Compound, Space group, Method, Remark, Result
LaBaAsO, Pmc2_1, r2SCAN+rVV10, elastically unstable, 44 component of the elastic stiffness tensor in Voigt notation 15.3 GPa; 55 component of the elastic stiffness tensor in Voigt notation 22.9 GPa; 66 component of the elastic stiffness tensor in Voigt notation -12.5 GPa
CoTi2Ge2, C2/m, r2SCAN meta-GGA, -, 44 component of the elastic stiffness tensor in Voigt notation 76.0 GPa; 55 component of the elastic stiffness tensor in Voigt notation 79.2 GPa; 66 component of the elastic stiffness tensor in Voigt notation 74.4 GPa; 15 component of the elastic stiffness tensor in Voigt notation -1.5 GPa; 25 component of the elastic stiffness tensor in Voigt notation 11.9 GPa; 35 component of the elastic stiffness tensor in Voigt notation 11.9 GPa
MoInMg2O6, P1, r2SCAN+U, -, 44 component of the elastic stiffness tensor in Voigt notation 76.5 GPa; 55 component of the elastic stiffness tensor in Voigt notation 71.4 GPa; 66 component of the elastic stiffness tensor in Voigt notation 84.1 GPa; 14 component of the elastic stiffness tensor in Voigt notation 8.4 GPa; 15 component of the elastic stiffness tensor in Voigt notation -13.0 GPa; 16 component of the elastic stiffness tensor in Voigt notation 7.3 GPa
WMnMg2O6, R3, r2SCAN+U, -, 15 component of the elastic stiffness tensor in Voigt notation 4.3 GPa